Simulation summary

SnSe, doped with 10^20.4 cm⁻³ Na, grown at 700 °C with anion share 0.7 was studied in VASP (PBEsol with hybrid band edges) (remark: in holes, at the solubility limit), where its log10 of the doping limit per cm³ equals 20.33.